Computed values

## CdNa2Br2F2 (I4/mmm)
rev-vdW-DF2 results
cell volume: 303.4 Å³
number of atoms in the cell: 14